First-principles data

Compound  Symmetry  System  Theory  γ_surf [J/m2]
Mg2HfZr3N6  P63/mmc  (10-18) surface  DFT-r2SCAN  2.10